{"formula": "BeB2C2", "sg": "Pmmn", "xc": "r2SCAN meta-GGA", "conventional cell volume (Z = 4) [Å³]": 155.6}
{"formula": "hexagonal GST", "xc": "optB88-vdW", "volume of the conventional unit cell (Z = 1) [Å³]": 286.3}
{"formula": "Zr3TiS8", "sg": "Cmmm", "xc": "BEEF-vdW", "unit cell volume [Å³]": 544.8, "number of formula units Z": 2, "volume per atom [Å³]": 22.70}
{"formula": "La2Au4Zn2AlGa", "sg": "C222", "xc": "optB88-vdW", "remark": "doubtful: it relaxed to a cell whose proportions differ from the given one's by over 8%", "unit cell volume [Å³]": 426.0, "number of formula units Z": 2}
{"formula": "Na2H", "sg": "P-3m1", "xc": "PBE+D3", "unit-cell volume (Z = 1) [Å³]": 60.85}
{"formula": "Pd5CdSe", "sg": "P4/mmm", "xc": "r2SCAN meta-GGA", "conventional cell volume [Å³]": 114.8, "number of atoms in the cell": 7}
{"formula": "Hg3Zn2Se5", "sg": "R3m", "xc": "optPBE-vdW", "unit-cell volume (hexagonal axes) [Å³]": 847.4, "number of formula units Z": 3, "volume per atom [Å³]": 28.25}
{"formula": "Sn4S2SeTe", "sg": "C2/m", "xc": "MACE-MPA-0 (machine-learned potential)", "unit-cell volume [Å³]": 442.1, "number of formula units Z": 2}
{"formula": "Pt2AuAl", "sg": "Pmma", "xc": "r2SCAN meta-GGA", "unit cell volume [Å³]": 736.8, "number of formula units Z": 12}
{"formula": "V10Ga3Sn3", "sg": "P-62m", "xc": "DFT (PBE)", "cell volume V (Z = 1) [Å³]": 252.5}
{"formula": "LiTlCd2O4", "sg": "Cm", "xc": "r2SCAN meta-GGA", "cell volume V (16 atoms) [Å³]": 237.3}
{"formula": "alpha-trimanganese tetraoxide", "xc": "optB88-vdW", "volume of the unit cell [Å³]": 311.4, "number of formula units Z": 4}